First-principles data

Task: estimate the DFT-r2SCAN result for ordered CaCuSb0.5As0.5 [#187].
Answer: volume 21.6 Å³ per atom

Task: estimate the DFT-r2SCAN result for La6CoRhIr2 [R3].
Answer: interband ε2 (3 eV) 15 and interband ε2 (5 eV) 7.3

Q: What does DFT-r2SCAN give for SrAu5Ga [I-4m2]?
A: The field gradient Vzz (Sr) is -1.51 ×10²¹ V/m², the field gradient's asymmetry (Sr) is 0.00, the quadrupole coupling size (Sr) is 11.2 MHz, the highest NQR line (Sr) is 1.86 MHz, the field gradient Vzz (Ga) is -4.10 ×10²¹ V/m² and the field gradient's asymmetry (Ga) is 0.00.

Q: What does DFT-r2SCAN give for CaMn2Au4 [#139]?
A: The largest atomic moment is 4.15 μB, the magnetisation is 0.00 T, the size of the spin polarisation at Fermi level is 0.00 % and the lead of parallel spins over the best other order is -152 meV per magnetic atom.

Task: estimate the r2SCAN+rVV10 result for KIrCl6 [C2/c].
Answer: computed band gap 0.21 eV

Q: What does DFT-r2SCAN give for Cu4ZnIn [#216]?
A: The mean Bader basin volume (Cu) is 12.8 Å³, the mean Bader basin volume (Zn) is 13.7 Å³ and the mean Bader basin volume (In) is 17.2 Å³.

Q: What does DFT-r2SCAN give for ordered Sc2PdIn0.5Ga0.5 [#166]?
A: The formation energy is -0.73 eV per atom.

Task: estimate the DFT-r2SCAN result for Y6Ag5Sb [#71].
Answer: unscreened plasma energy of free electrons 2.64 eV, least unscreened plasma energy over polarisations 2.42 eV, lowest plasmon 11.78 eV, plasmonic quality −ε1/ε2 at 633 nm 0.20, sunlight absorbed by an opaque piece 46 % and daylight through a 10 nm film 40 %

Q: What does r2SCAN+rVV10 with HSE06 band edges give for Pbam Bi2Al4O9(001) on Fm-3m AgCl(100)?
A: The valence offset (film less substrate) is -0.527 eV and the conduction offset (film less substrate) is 0.974 eV.

Task: estimate the r2SCAN+U and HSE06 result for Mg7Mn5O12 [#156] (remark: signs depend on the cell's orientation).
Answer: piezoelectric strain coefficient (d15) 0.0 pC/N, piezoelectric strain coefficient (d22) 0.0 pC/N, piezoelectric strain coefficient (d31) 0.0 pC/N and piezoelectric strain coefficient (d33) 0.0 pC/N

Q: What does DFT-HSE06 give for YbRe3O12 [#176]?
A: The computed band gap is 4.50 eV.

Task: estimate the DFT-r2SCAN result for MgPd8P2 [#12].
Answer: permittivity at 633 nm (ε1) -4.1 and permittivity at 633 nm (ε2) 17

Q: What does TASK give for LaIrPdSb2 [P4/nmm] (on the lattice of LaCoPdSb2)?
A: The density of states within about 0.2 eV of the Fermi level is 0.337 states/eV per atom.

Q: What does DFT (LDA) give for Rb2GeF2Cl4 [#139]?
A: The lowest optical phonon at the zone centre (negative if imaginary) is -58.34 cm⁻¹.

Task: estimate the DFT-r2SCAN result for LaTiRh [#129].
Answer: plasma frequency 4.31 eV, rms Fermi velocity 3.78 ×10⁵ m/s, resistivity times mean free path 10.4 ×10⁻¹⁶ Ω m², lowest plasma frequency 4.08 eV, highest plasma frequency 4.75 eV and resistivity times mean free path along best axis 8.84 ×10⁻¹⁶ Ω m²

Task: estimate the r2SCAN+rVV10 result for Cs2CeAcS4 [#10].
Answer: electron density of states mass 1.2 m_e, effective density of conduction states at 300 K 3.2e+19 per cm³, distance to the next conduction band of its spin 0.00 eV, distance to the conduction bottom of the other spin 0.05 eV, hole density of states mass 15 m_e and effective density of valence states at 300 K 1.5e+21 per cm³